Calculated properties

| Formula | Space group | Functional | Remark | Result |
|---|---|---|---|---|
| Ti5Si2N3 | R-3m | r2SCAN meta-GGA | - | mass per unit volume 4.81 g/cc; formation energy with respect to competing phases 50 meV per atom; atomisation energy per atom 6.14 eV atom⁻¹; D(E_F) 0.37 per eV per atom |
| Ga3Ni4Mg2 | No. 64 | r2SCAN meta-GGA | - | mass per unit volume 6.57 g/cc; formation energy with respect to competing phases 64 meV per atom; atomisation energy per atom 3.69 eV atom⁻¹; D(E_F) 0.46 per eV per atom |
| GaZn2CuS4 | No. 121 | r²SCAN+rVV10 | - | mass per unit volume 4.32 g/cc; formation energy with respect to competing phases 3 meV per atom; atomisation energy per atom 3.69 eV atom⁻¹ |
| Li2Ti3O6 | Fdd2 | r²SCAN+U | - | mass per unit volume 3.86 g/cc; formation energy with respect to competing phases 20 meV per atom |
| ε-oxovanadium(V) phosphate | No. 9 | r2SCAN meta-GGA | - | mass per unit volume 3.29 g/cc; formation energy with respect to competing phases -72 meV per atom; atomisation energy per atom 5.59 eV atom⁻¹ |
| AuK3Ge4 | No. 59 | r2SCAN meta-GGA | - | mass per unit volume 4.13 g/cc; formation energy with respect to competing phases -53 meV per atom; atomisation energy per atom 3.00 eV atom⁻¹ |
| TlZnZr6 | No. 123 | r2SCAN meta-GGA | - | mass per unit volume 7.92 g/cc; formation energy with respect to competing phases 25 meV per atom; atomisation energy per atom 4.85 eV atom⁻¹; D(E_F) 0.88 per eV per atom |
| Ti2MoGa2 | P4/mbm | r2SCAN meta-GGA | elastically unstable | mass per unit volume 7.02 g/cc |
| amorphous Ge34Sb34Se32 | - | r²SCAN+rVV10 | a learned potential made the glass | mass density ρ_m 5.386 g/cc; modulus of elasticity 36.603 GPa; average coordination number 3.090; bond length (mean) 2.620 angstrom; formation energy -0.019 eV atom⁻¹ |
| WInO4F | No. 12 | r2SCAN meta-GGA | - | mass per unit volume 5.27 g/cc |
| Ni4Co3Zr2 | No. 69 | r2SCAN meta-GGA | - | mass per unit volume 8.55 g/cc |
| Bi2Pd2ScLa | No. 160 | r2SCAN meta-GGA | - | mass per unit volume 8.96 g/cc; formation energy with respect to competing phases 29 meV per atom; atomisation energy per atom 4.43 eV atom⁻¹ |